{"formula": "CuPd (110) on top of scheelite-structured PbWO4 (101)", "xc": "r²SCAN+rVV10", "remark": "this method failed a lab check: a work of adhesion's change between two substrates", "separation work [J m-2]": 0.800, "interfacial work of adhesion (bounded above by 2γ of the metal) [J m-2]": 0.799, "θc [degrees]": 126}